Q: What does r2SCAN give for the (110) facet of tetragonal intermetallic Mg3Ir2Ag (P4/mmm, #123) (11.2 Å film)?
A: The surface energy σ is 1.59 J/m².

Task: estimate the r2SCAN result for the (010) facet of monoclinic CuGaTeS (Cc, #9) (terminated by Cu over TeS).
Answer: surface energy σ 0.42 J/m²